Task: estimate the HSE06 result for LaBi3O4Br4 in C2/m.
Answer: theoretical bandgap energy 3.9 eV

Q: What does r2SCAN+U+rVV10 give for Na3Li3MnI8 in R-3m?
A: The net magnetization is 0.0 μB/atom.